crystal, space group, case, method, calculated E_gap [eV], experiment
NaPuCl6, P-31m, -, HSE06, 2.15, -
Mg2V2O7, P-1, -, HSE06, 4.32, -
Cs2Cd2SnTe4, C2/m, [100] axis strained uniaxially by -2%, HISS, 1.81, -
TaGeSe2, P-6m2, -, SCAN+rVV10, 0.00, -
Ac2SeTeH2, P-3m1, -, M06-SX, 3.03, -
tetragonal TlInTe2, -, structure relaxed with r2SCAN+rVV10, G₀W₀@r2SCAN, 1.19, band gap = 0.86 eV (indirect)
AgIn15As16, I-43m, -, HSE06, 0.00, -
L12 ScAl3, Pm-3m, -, r2SCAN, 0.00, -
C4H9NaO7, P-1, -, r2SCAN+rVV10, 3.36, -
TaRe3, P4/nmm, -, HSE06, 0.00, -
Cd3Mn2Te5, I-4m2, -, HSE06, 2.27, -
AuAlS2, Cc, -, HSE06, 2.10, -
Ba2LuSbO6, Fm-3m, -, DD-r2SCANH with spin-orbit coupling, 6.71, -
LiPaUO6, C2/m, -, DD-r2SCANH with spin-orbit coupling, 3.79, -
Ag3VTe4, P-43m, -, HSE06, 1.19, -
TaTi5C3, P31m, -, HSE06, 0.00, -